Calculated properties

When Zn at the Li position in tetragonal Li<sub>2</sub>CN<sub>2</sub> in I4/mmm is calculated with hybrid DFT (HSE06), the transition level ε(-1/+1) measured from the VBM is 3.69 eV and the transition level ε(-1/+1) measured down from the CBM is 1.20 eV.

We ran DFT (r2SCAN) on monoclinic Cs<sub>2</sub>Zn<sub>2</sub>ZrSe<sub>4</sub>S in C2/m (elements: metals) and found that its minimum anti-site pair energy is 0.90 eV.

We ran r2SCAN+rVV10 on the (10-11) face of trigonal Sr<sub>3</sub>Te<sub>2</sub>S in P-3m1 (top layer a half-occupied layer of Sr, then Te, Sr and S, from the bulk band edges) and found that its surface EA is 2.2 eV.

When Sc5PdSn4 in P4/mmm is calculated with PET-OMAD-S (machine-learned potential), the formation energy is -0.7 eV atom⁻¹.

When Li2HgAlF8 in Cmmm is calculated with DFT (r2SCAN), the energy above the ground-state hull is 29 meV atom⁻¹, the cohesive energy of the solid is 3.94 eV atom⁻¹, the ρ is 4.90 g/cc and the ΔE<sub>f</sub> with SOC is -2.759 eV atom⁻¹.

We ran DFT (r2SCAN) on glassy La<sub>0.53</sub>Zr<sub>0.47</sub>O<sub>1.16</sub>N<sub>0.39</sub> (remark: a learned potential made the glass) and found that its DC dielectric constant is 26.049.

When rhombohedral Fr<sub>3</sub>Ag<sub>3</sub>Bi<sub>2</sub> in R-3m is calculated with r2SCAN+rVV10, the CBM effective mass is 0.21 m_e.

We ran r2SCAN and PBEsol+U on tetragonal PdCrSnO<sub>6</sub> in P4<sub>2</sub>nm and found that its maximum thickness-shear electromechanical coupling coefficient k² is 1.4 %, its highest transverse thin-film piezoelectric coefficient e<sub>31</sub>,f is 0.73 C m⁻² and its maximum energy harvesting figure of merit is 2.4 GPa.

When a VIr<sub>3</sub>(100)/Ba<sub>3</sub>TiS<sub>5</sub>(001) junction is calculated with r2SCAN+rVV10, the shortest film–substrate distance is 2.41 Å and the interface dipole potential is 1.12 eV.

When tetragonal Ca<sub>2</sub>In<sub>9</sub>Sn in P4/mmm is calculated with DFT (r2SCAN), the computed band gap including spin-orbit coupling is 0.00 eV.

We ran DFT (r2SCAN) on a neutral Ca vacancy in Ca2NiN2 in I4/mmm (Ca-rich) and found that its ΔE<sub>f</sub> is 6.0 eV.

We ran DFT (r2SCAN) on triclinic NaZnHP<sub>2</sub>O<sub>7</sub> in P-1 and found that its sodium electric field gradient (V<sub>zz</sub>) is 1.01 ×10²¹ V/m², its asymmetry parameter η of the Na EFG tensor is 0.53, its magnitude of the Na quadrupole coupling constant is 2.55 MHz, its highest nuclear quadrupole resonance frequency of sodium is 1.33 MHz, its zinc electric field gradient (V<sub>zz</sub>) is 2.17 ×10²¹ V/m² and its asymmetry parameter η of the Zn EFG tensor is 0.57.